Calculated properties

[r2SCAN meta-GGA] trigonal Ba3Bi2InO9 [P-3m1, trigonal]: shear modulus = 74.6 GPa, Young's modulus = 188 GPa, Poisson ratio = 0.26, density = 7.70 g/cm³, hydrostatic bulk modulus = 129 GPa, universal anisotropy index = 0.07
[r2SCAN meta-GGA] orthorhombic NbPTi2 [Cmcm, orthorhombic]: shear modulus = 91.4 GPa, Young's modulus = 233 GPa, Poisson ratio = 0.28, density = 5.86 g/cm³, hydrostatic bulk modulus = 173 GPa, universal anisotropy index = 0.09
[r2SCAN+D4] rhombohedral zirconium monoboride [R-3m, rhombohedral]: shear modulus = 93 GPa, Young's modulus = 235 GPa
[r2SCAN meta-GGA] orthorhombic NiSc2Si3 [Fmmm, orthorhombic]: shear modulus = 75.9 GPa, Young's modulus = 187 GPa, Poisson ratio = 0.24, density = 3.97 g/cm³, hydrostatic bulk modulus = 110 GPa, universal anisotropy index = 0.38
[r2SCAN meta-GGA] orthorhombic BiIn2O8Ru [Cmmm, orthorhombic]: shear modulus = 68.8 GPa, Young's modulus = 182 GPa, Poisson ratio = 0.32, density = 7.33 g/cm³, hydrostatic bulk modulus = 168 GPa, universal anisotropy index = 2.4
[r2SCAN+rVV10] triclinic S11Ta2Tl4 [P-1, triclinic]: shear modulus = 7.4 GPa, Young's modulus = 20.0 GPa, Poisson ratio = 0.35, density = 5.88 g/cm³, hydrostatic bulk modulus = 22.3 GPa, universal anisotropy index = 3.2
[r2SCAN+rVV10] rhombohedral AgNb4S8 [R3m, rhombohedral]: shear modulus = 33.3 GPa, Young's modulus = 83.8 GPa, Poisson ratio = 0.26, density = 4.93 g/cm³, hydrostatic bulk modulus = 49.4 GPa, universal anisotropy index = 3.5
[r2SCAN meta-GGA] tetragonal CaIr2Zr [P4/mmm, tetragonal]: shear modulus = 58.5 GPa, Young's modulus = 152 GPa, Poisson ratio = 0.30, density = 11.4 g/cm³, hydrostatic bulk modulus = 129 GPa, universal anisotropy index = 0.04
[r2SCAN+U] monoclinic CaFeLaMnO6 [Pc, monoclinic]: shear modulus = 95.4 GPa, Young's modulus = 244 GPa, Poisson ratio = 0.28, density = 5.66 g/cm³, hydrostatic bulk modulus = 186 GPa, universal anisotropy index = 0.03
[r2SCAN meta-GGA] NASICON-type CsHf2O12P3: shear modulus = 57.8 GPa, Young's modulus = 149 GPa, Poisson ratio = 0.29, density = 4.86 g/cm³, hydrostatic bulk modulus = 114 GPa, universal anisotropy index = 1.1; vs experiment: density = 4.93 g/cm³ (single crystal, X-ray density, X-ray diffraction)
[r2SCAN meta-GGA] cubic MgOSc3 [Pm-3m, cubic]: shear modulus = 67.8 GPa, Young's modulus = 163 GPa, Poisson ratio = 0.20, density = 3.24 g/cm³, hydrostatic bulk modulus = 90.3 GPa, universal anisotropy index = 0.20
[r2SCAN+rVV10] C18H16MnN5O4 [P-1]: shear modulus = 7.6 GPa, Young's modulus = 19.7 GPa, Poisson ratio = 0.30, density = 1.71 g/cm³, hydrostatic bulk modulus = 15.5 GPa, universal anisotropy index = 2.9
[r2SCAN meta-GGA] tetragonal Cu5MgZn4 [P4/mmm, tetragonal]: shear modulus = 41.7 GPa, Young's modulus = 112 GPa, Poisson ratio = 0.34, density = 7.74 g/cm³, hydrostatic bulk modulus = 117 GPa, universal anisotropy index = 7.4
[r2SCAN+rVV10] rhombohedral Pd2Y3 [R-3, rhombohedral]: shear modulus = 10 GPa, Young's modulus = 28 GPa
[r2SCAN+rVV10] Tb6NiBr10 [P-1]: shear modulus = 14.9 GPa, Young's modulus = 36.9 GPa, Poisson ratio = 0.24, density = 5.84 g/cm³, hydrostatic bulk modulus = 22.6 GPa, universal anisotropy index = 1.2
[r2SCAN meta-GGA] trigonal Nb4O15Sr5 [P-3m1, trigonal]: shear modulus = 57 GPa, Young's modulus = 150 GPa